Simulation summary

| Crystal | Space group | Functional | Weighted surface energy of the Wulff shape (slabs relaxed by MLIP only) [J/m²] | Wulff area fraction of the predominant crystal form, from slabs optimized solely with a machine-learned interatomic potential [%] | Equilibrium morphology flatness (slabs optimized with a machine-learning force field alone) | Equilibrium crystal shape (ECS) elongation from MLIP-only slab relaxations | Wulff particle sphericity Ψ (slabs relaxed by MLFF only) |
|---|---|---|---|---|---|---|---|
| K3Se6U2 | No. 167 | PET-OMat, on slabs that it relaxed and DFT didn't | 0.19 | 79 | 1 | 4.32 | 0.74 |